compound, space group, functional, remark, elastic constant (C16) [GPa]
Ba5Mg4In4, I4/m, r2SCAN, elastically unstable, 6.0